Computed values

Compound & Space group & Functional & Result \\
\hline
Si2GeSn & P-4m2 & r²SCAN & unit-cell volume 96.62 Å³; number of formula units Z 1 \\
FeAl$_6$Si$_2$ & P-62m & r²SCAN & unit cell volume (Z = 1) 136.5 Å³ \\